Computed values

## scheelite-type calcium selenate, vacancy on the Ca sublattice (V_Ca)
r²SCAN with HSE06 band edges results
remark: further charges may be stable
ZPL energy for electron capture by the -1 charge state: 3.78 eV
Franck-Condon shift d_FC for capture of an electron by a center of charge -1: 1.36 eV
average phonon energy for electron capture in charge state -1: 61 meV
lower bound on the Huang–Rhys factor S for electron capture in charge state -1: 22.2
classical nonradiative multiphonon (NMP) barrier for electron capture in charge state -1: 1.08 eV
emission peak energy for radiative electron capture in charge state -1: 2.42 eV

## orthorhombic SrLuCuS3 [No. 63], vacancy on the S sublattice (V_S), site (0, 0.37, 0.56), multiplicity 8, Wyckoff letter f
r²SCAN with HSE06 band edges results
remark: further charges may be stable
ZPL energy for electron capture by the +2 charge state: 1.17 eV
Franck-Condon shift d_FC for capture of an electron by a center of charge +2: 0.68 eV
average phonon energy for electron capture in charge state +2: 18 meV
lower bound on the Huang–Rhys factor S for electron capture in charge state +2: 38.1
classical nonradiative multiphonon (NMP) barrier for electron capture in charge state +2: 0.09 eV
emission peak energy for radiative electron capture in charge state +2: 0.48 eV

## hexagonal yttrium oxide [No. 164], N substitutional on O (N_O), on the 1a site, fractional coordinates 0, 0, 0
r²SCAN with HSE06 band edges results
ZPL energy for electron capture by the 0 charge state: 3.68 eV

## tetragonal Mg2SnGeP4 [No. 82], Sb substitutional on Ge (Sb_Ge)
r²SCAN with HSE06 band edges results
zero-phonon energy for hole capture at a centre of charge 0: 1.63 eV
relaxation energy E_rel (hole capture, initial charge 0): 0.24 eV
mean phonon energy ħω for hole capture at q = 0: 34 meV
lower bound on the HR factor for hole capture at charge 0: 6.9
classical activation energy for non-radiative capture of a hole by the defect with charge 0: 2.03 eV
emission maximum assuming radiative hole capture by a center of charge 0: 1.39 eV

## rhombohedral ScI3 (scandium iodide) [No. 148], Cu in an interstitial position (Cu_i)
r²SCAN+rVV10 with HSE06 band edges results
remark: further charges may be stable
zero-phonon energy for hole capture at a centre of charge 0: 2.44 eV
relaxation energy E_rel (hole capture, initial charge 0): 0.39 eV
mean phonon energy ħω for hole capture at q = 0: 22 meV
lower bound on the HR factor for hole capture at charge 0: 17.9
classical activation energy for non-radiative capture of a hole by the defect with charge 0: 2.71 eV
emission maximum assuming radiative hole capture by a center of charge 0: 2.06 eV

## monoclinic AgAuO2 [No. 14], vacancy on the O sublattice (V_O)
r²SCAN with HSE06 band edges results
zero-phonon energy for hole capture at a centre of charge -1: 1.43 eV
relaxation energy E_rel (hole capture, initial charge -1): 0.25 eV
mean phonon energy ħω for hole capture at q = -1: 33 meV
classical activation energy for non-radiative capture of a hole by the defect with charge -1: 1.38 eV
emission maximum assuming radiative hole capture by a center of charge -1: 1.18 eV
spectral width of the emission at room temperature (h⁺ capture, initial q = -1): 0.29 eV

## monoclinic RbBaScSi3O9 [No. 14], vacancy on the Rb sublattice (V_Rb)
r²SCAN with HSE06 band edges results
remark: further charges may be stable
ZPL energy for electron capture by the 0 charge state: 4.95 eV
Franck-Condon shift d_FC for capture of an electron by a center of charge 0: 1.37 eV
average phonon energy for electron capture in charge state 0: 76 meV
lower bound on the Huang–Rhys factor S for electron capture in charge state 0: 18.0
classical nonradiative multiphonon (NMP) barrier for electron capture in charge state 0: 2.33 eV
emission peak energy for radiative electron capture in charge state 0: 3.57 eV

## GaAl3N4 [Cm], interstitial N
r²SCAN with HSE06 band edges results
ZPL energy for electron capture by the 0 charge state: 2.30 eV
Franck-Condon shift d_FC for capture of an electron by a center of charge 0: 0.96 eV
average phonon energy for electron capture in charge state 0: 96 meV
lower bound on the Huang–Rhys factor S for electron capture in charge state 0: 10.0
classical nonradiative multiphonon (NMP) barrier for electron capture in charge state 0: 0.47 eV
emission peak energy for radiative electron capture in charge state 0: 1.34 eV